Crystal & Symmetry & System & Functional & Remark & Result & lab value \\
\hline
Ca2FeNpO6 & P-1 & - & r2SCAN+U & - & nearest neighbours (Fe–O) 1.99 Å; nearest neighbours (Np–O) 2.03 Å; nearest neighbours (Ca–O) 2.32 Å & - \\
PdS$_{2}$(001)/Ca$_{3}$Ti$_{2}$O$_{7}$(100) & - & - & r2SCAN+rVV10 & - & work of separation 0.537 J/m²; shortest distance across 2.98 Å; interface dipole 0.466 eV & - \\
Ba6AgSb2I3 & C2/m & - & r2SCAN+rVV10 & - & formation energy -1.38 eV per atom & - \\
Al$_{4}$Rh$_{3}$Co & P4/mmm & - & r2SCAN & - & shear modulus 119 GPa; Young's modulus 300 GPa; Poisson ratio 0.26; density 7.73 g/cm³; hydrostatic bulk modulus 206 GPa; universal anisotropy index 0.06 & - \\
Re(0001) deposited on SnO$_{2}$(110) (rutile structure) & - & - & r2SCAN+rVV10 & this method failed a lab check: a work of adhesion's change between two substrates & work of separation 1.94 J/m²; work of adhesion (at most twice the metal's surface energy) 1.94 J/m²; contact angle 113 degrees & - \\
stannite CuZn2InS4 & I-42m & - & BSE on r2SCAN & - & linear dichroism of the S K edge 0.04 Mb; depth of the S K edge's first peak under the conduction band by the Bethe-Salpeter equation -2.1 eV & - \\
La$_{2}$Cu$_{2}$Sb$_{2}$N & I4/mmm & - & PET-OMAD-S (machine-learned potential) & - & shear modulus (Hill average) 14.16 GPa; Young's modulus (Hill average) 39.85 GPa; elastic constant C11 98.35 GPa; elastic constant C12 96.19 GPa; elastic constant C13 34.86 GPa; elastic constant C33 122.7 GPa & - \\
tetragonal Na3PS4 & P-421c & holes & r2SCAN + SOC & - & highest power factor over relaxation time (300 K) 14 ×10¹⁰ W/(m K² s); highest power factor over relaxation time (600 K) 36 ×10¹⁰ W/(m K² s); highest power factor over relaxation time (900 K) 47 ×10¹⁰ W/(m K² s) & - \\
SnAgBr$_{3}$ & P2$_{1}$/m & - & r2SCAN+rVV10 & - & band centre from the valence band top (filled shells, Br 4p) -2.51 eV & - \\
Li2MgSi & P-43m & electrons & HSE06 + SOC & - & highest power factor over relaxation time (300 K) 10 ×10¹⁰ W/(m K² s); highest power factor over relaxation time (600 K) 27 ×10¹⁰ W/(m K² s); highest power factor over relaxation time (900 K) 48 ×10¹⁰ W/(m K² s) & - \\
ScMgAu2Al2 & P-3m1 & - & r2SCAN & - & reflectance (450 nm) 48 %; reflectance (550 nm) 49 %; reflectance (633 nm) 54 %; reflectance (650 nm) 54 % & - \\
Al$_{2}$NiZr$_{6}$ & P$\bar{6}$2m & - & r2SCAN & - & volume 20.3 Å³ per atom & - \\
half-Heusler GaLiSi & - & n-type carriers & HSE06 + SOC & - & Seebeck coefficient at 300 K (doping 1e+18 per cm³) -479 μV/K; Seebeck coefficient at 300 K (doping 1e+19 per cm³) -284 μV/K; Seebeck coefficient at 300 K (doping 1e+20 per cm³) -113 μV/K; Seebeck coefficient at 300 K (doping 1e+21 per cm³) -38 μV/K & - \\
AuZnSb & P6$_{3}$mc & biaxially strained by -1.5% in the (0001) plane & PET-OMat-S (machine-learned potential) & - & volume 21.9 Å³ per atom & - \\
Rb$_{5}$Te$_{3}$ & I4/m & - & r2SCAN+rVV10 & - & mean Bader charge (Rb) 0.75 e; mean Bader charge (Te) -1.26 e & - \\
PdSr$_{2}$O$_{3}$(1 0 1) surface & Immm & Sr termination above O, from the bulk band edges & HSE06 & - & surface electron affinity 0.99 eV & - \\
WBa$_{2}$PN$_{5}$ & P2$_{1}$ & - & r2SCAN & - & volume 17.6 Å³ per atom & - \\
PdBaP(11$\bar{2}$0) surface & P$\bar{6}$m2 & thickness t = 8.3 Å & HSE06 & - & work function 3.02 eV & - \\
VAl$_{3}$Mg$_{2}$S$_{8}$ & R$\bar{3}$m & - & r2SCAN & - & hole mass (in the ab plane) 8.0 m_e; hole mass (along c) 14 m_e & - \\
Bi2Fe2Ga2O9 & Pbam & (001) surface, ending in half a plane of Bi2O2 over 2 O & r2SCAN+U & - & moment within spheres of topmost atoms (Fe) 3.85 μB & - \\
Zr$_{2}$BaO$_{5}$ & C2/m & n-type carriers & HSE06 + SOC & - & highest power factor over relaxation time (300 K) 4.6 ×10¹⁰ W/(m K² s); highest power factor over relaxation time (600 K) 10 ×10¹⁰ W/(m K² s); highest power factor over relaxation time (900 K) 15 ×10¹⁰ W/(m K² s) & - \\
Ir$_{2}$V$_{2}$Ca & I4/mmm & - & r2SCAN & - & volume 18.2 Å³ per atom & - \\
zinc-blende LiCl & - & - & HSE06 & - & lattice constant a 5.481 Å; density 1.710 g/cm³; mean distance to the nearest neighbour 2.373 Å & LiCl (Fm-3m): density 2.068 g/cm³ (single crystal, 295 K) \\
Pb$_{2}$BO$_{3}$F & P6$_{3}$/m & - & r2SCAN & - & formation energy -2.06 eV per atom & - \\